hafnium niobium nitride Hf$_2$NbN$_3$ (P$\bar{3}$m1, No. 164) by PBE -> cell volume V (Z = 1) 68.27 Å³
LiAgGeS3 (P21) by PBE+D3(BJ) -> cell volume V (12 atoms) 252.4 Å³
intermetallic TiAl$_8$ (I4/mmm, No. 139) by PBE -> cell volume V (18 atoms) 294.8 Å³
cobalt phosphosulphide (CoPS) (P2$_1$/c, No. 14) by HSE06 -> cell volume V 159.3 Å³, number of formula units Z 4
gadolinium nickel boride Gd$_4$Ni$_{13}$B$_4$ (Cmmm, No. 65) by PBE+U -> cell volume V (Z = 2) 572.9 Å³
magnesium mercury zinc sulfide MgHgZn$_2$S$_4$ (I$\bar{4}$, No. 82) by r²SCAN -> cell volume V (16 atoms) 347.7 Å³, volume per atom 21.73 Å³
calcium magnesium phosphide CaMg$_5$P$_4$ (P$\bar{3}$m1, No. 164) by PBEsol -> cell volume V (10 atoms) 201.7 Å³
intermetallic Ca$_2$AlGa$_7$ (C222, No. 21) by r²SCAN -> cell volume V 396.5 Å³, number of formula units Z 2
intermetallic ZnAu$_2$Al (P4/mmm, No. 123) by AM05 -> cell volume V (4 atoms) 62.53 Å³
Ga$_5$P$_2$As$_3$ (I$\bar{4}$m2, No. 119) by LDA -> cell volume V 423.5 Å³, number of formula units Z 2, volume per atom 21.17 Å³
iron arsenide FeAs$_4$ (C2/c, No. 15) by r²SCAN -> cell volume V (40 atoms) 723.6 Å³, volume per atom 18.09 Å³
intermetallic PdNi (Pm$\bar{3}$m, No. 221) by PBEsol -> cell volume V (2 atoms) 25.26 Å³, volume per atom 12.63 Å³
Cd2SeTe (Pmn21) by Stillinger-Weber (force field) -> cell volume V 245.6 Å³, number of formula units Z 2, volume per atom 30.70 Å³
Pt3Ni2Cd (P4/mmm) by r²SCAN (remark: doubtful) -> cell volume V (6 atoms) 86.25 Å³
intermetallic NbAg (P4/mmm, No. 123) by r²SCAN -> cell volume V (Z = 1) 34.59 Å³, volume per atom 17.30 Å³
cadmium carbodiimide (CdCN$_2$) (R$\bar{3}$m, No. 166) by r2SCAN+rVV10 -> cell volume V (hexagonal axes, 12 atoms) 156.5 Å³, volume per atom 13.04 Å³
barium vanadium tungsten oxide Ba$_2$VWO$_6$ (Fm$\bar{3}$m, No. 225) by r2SCAN+rVV10 -> cell volume V 520.8 Å³, number of atoms in the cell 40
hafnium selenide Hf$_5$Se$_4$ (I4/m, No. 87) by r²SCAN -> cell volume V (Z = 2) 381.3 Å³, volume per atom 21.18 Å³
cubic barium titanium oxide by RPBE -> cell volume V (Z = 1) 67.16 Å³, volume per atom 13.43 Å³
intermetallic AlLi (P$\bar{6}$m2, No. 187) by PET-MAD-S 1.6 (machine-learned potential) -> cell volume V 32.22 Å³, number of formula units Z 1
Y2CuS4 (I4/mmm) by PBEsol -> cell volume V (14 atoms) 271.9 Å³, volume per atom 19.42 Å³
intermetallic NiCuSn (I4/mmm, No. 139) by LDA -> cell volume V 167.0 Å³, number of atoms in the cell 12, volume per atom 13.91 Å³
Ga2NAs (P-4m2) by LDA -> cell volume V 63.72 Å³, number of formula units Z 1
NdScO4 (Cm) by SevenNet-0 (machine-learned potential) -> cell volume V 153.8 Å³, number of atoms in the cell 12